Calculated properties

With r2SCAN, we obtain for Ruddlesden–Popper Ho$_{2}$Ti$_{2}$O$_{5}$S$_{2}$ a formation enthalpy of -3.22 eV per atom.

Calculations on SrSbTeO6 (P-31c) with r2SCAN yield a bulk modulus B of 92 GPa.

With r2SCAN, we obtain for the tantalum cobalt germanide Ta$_{2}$Co$_{3}$Ge (#194) a largest site-resolved magnetic moment of 1.05 μB, a saturation magnetic polarisation J$_{s}$ of 0.00 T, an abs(P(E$_{F}$)) of 0.00 % and a FM stabilisation energy against the most favourable competing order of -7 meV per magnetic atom.

Calculations on InSbSe (#62) (temperature: 600, bands: hse06, carriers: electrons, doping: 19) with phonons at Γ and the response to a field (r2SCAN+rVV10) yield an effective polar optical phonon energy of 19 meV.